compound & space group & case & functional & change in total cell magnetization due to one vacancy [μ_B] \\
\hline
BaB$_{2}$Se$_{6}$ & Cmce, No. 64 & neutral boron-site vacancy (V$_{B}$) & r²SCAN & 1 \\
Mo$_{4}$K$_{5}$SbO$_{16}$ & P-1, No. 2 & neutral oxygen-site vacancy (V$_{O}$) & r²SCAN & 0.00 \\
MoY$_{2}$O$_{6}$ & C2/c, No. 15 & neutral molybdenum-site vacancy (V$_{Mo}$) & r²SCAN & 0.00 \\
ZnCd$_{2}$Se$_{3}$ & Imm2, No. 44 & neutral zinc-site vacancy (V$_{Zn}$) & r²SCAN & 0.79 \\
NaBTeO$_{5}$ & Pna2$_{1}$, No. 33 & neutral oxygen-site vacancy (V$_{O}$) & r²SCAN & 0.00 \\
LN-type TiZnO$_{3}$ & - & neutral oxygen-site vacancy (V$_{O}$) & HSE06 & 0.00 \\
ZrAlSc$_{4}$N$_{4}$ & P6$_{3}$/mmc, No. 194 & neutral nitrogen-site vacancy (V$_{N}$) & r2SCAN+rVV10 & 0.00 \\
Ag$_{2}$Tl$_{2}$GeTe$_{4}$ & Fmm2, No. 42 & neutral silver-site vacancy (V$_{Ag}$) & r2SCAN+rVV10 & 0.00 \\
Mn$_{7}$YO$_{12}$ & Im-3, No. 204 & neutral oxygen-site vacancy (V$_{O}$) & r²SCAN & 2 \\
La3Ag4Sn4 & Immm & neutral La vacancy & r²SCAN & 0.00 \\
Cu2Mo3Se4 & P-1 & neutral Cu vacancy & r²SCAN & 0.00 \\
monoclinic ScBiO$_{3}$ & - & neutral oxygen-site vacancy (V$_{O}$) & r²SCAN & 0.00 \\
InAsTe & Pnma, No. 62 & neutral indium-site vacancy (V$_{In}$) & r2SCAN+rVV10 & 0.00 \\
Ti4BeN2 & Cmcm & neutral N vacancy & r²SCAN & 0.00 \\
CuSr$_{4}$SbTe$_{3}$ & P6$_{3}$/mmc, No. 194 & neutral tellurium-site vacancy (V$_{Te}$) & r2SCAN+rVV10 & 0.00 \\
Bi$_{2}$PbS$_{4}$ & R-3m, No. 166 & neutral bismuth-site vacancy (V$_{Bi}$) & r2SCAN+rVV10 & 1 \\